Tl₂PbCu(NO₂)₆ in Fmmm, (0 0 1) slab, N-terminated, with 2 O beneath and, on the other side, terminated by 2 O, with PbCuN₄O₄ beneath by r2SCAN meta-GGA → average isotropic surface stress (positive = tensile) 0.3 N/m
YCu₄ZnGa₂ in R3̄m by r2SCAN meta-GGA → unscreened Drude ħω_p 6.06 eV, lowest unscreened intraband plasma energy over electric-field directions 4.91 eV, energy of the lowest plasmon mode 13.79 eV, localised surface plasmon Q factor (−ε1/ε2) for 633 nm light 1.4, solar-weighted absorptance of an optically thick sample 29 %, visible light transmittance of a 10 nm film 41 %
Mo₃Ge₄Si₂ in C2/m, Ga_Ge center (next to 3 Ge, 5 Mo and 2 Si), sublattice concentration 1/12 by PET-OMAD-S (machine-learned potential) → substitution energy -0.06 eV
Mg₃ZnO₄ in Cm, N_O center, 2a site (0.3, 0, 0.3), most favorable growth conditions for the defect by r²SCAN with HSE06 band edges → formation energy at the VBM for charge state +2 1.81 eV, formation energy at the VBM for charge state 0 2.92 eV, formation energy at the VBM for charge state -1 5.44 eV
Mg₂ScNbO₆ in R3 by r2SCAN meta-GGA (remark: signs depend on the cell's orientation) → electronic contribution to the Pockels coefficient r33 2.38 pm/V, electronic contribution to the Pockels coefficient r51 0.05 pm/V, electronic contribution to the Pockels coefficient r22 -0.55 pm/V, electronic contribution to the Pockels coefficient r13 0.05 pm/V, electronic contribution to the Pockels coefficient r11 0.19 pm/V, electronic contribution to the Pockels coefficient r41 0.00 pm/V
Y₂Ni₂O₇ in Fd3̄m by r²SCAN+U → atomic volume 10.7 Å^3/atom
Ti₃AuZn₂ in P4/mmm by r2SCAN meta-GGA → minimum titanium–zinc bond distance d_min 2.77 angstrom, smallest gold–gold separation d_min 2.86 angstrom
Mg₂Zn₃Ga in Cm by r2SCAN meta-GGA (remark: metallic, and in good metals electrons carry most of the heat) → Pugh's ratio B/G 2.11, vl 4.62 km/s, transverse sound velocity 2.49 km/s, Debye-averaged speed of sound 2.78 km/s, TD 321 K, amorphous limit of the lattice thermal conductivity 0.80 W m⁻¹ K⁻¹
TlAlO₂ in P6₃/mmc by PET-OMAD-S (machine-learned potential) → minimum optical phonon frequency ω_min at the Γ point (imaginary modes negative) -50.52 cm^-1
NaCaCoH₆ in F4̄3m by r2SCAN meta-GGA → atomic volume 9.3 Å^3/atom
Ta₃B₂ in P4/mbm, for T = 300 K by r2SCAN meta-GGA → median free path of the heat carriers 340 nm, median speed of heat-carrying phonons 2.2 km/s, κ-weighted median phonon relaxation time 140 ps
1T-ZrS2 in P-3m1, interstitial Zr, in the growth that favours it most by r²SCAN+rVV10 with HSE06 band edges → formation energy at the VBM for charge state +4 -4.31 eV, formation energy at the VBM for charge state +3 -3.15 eV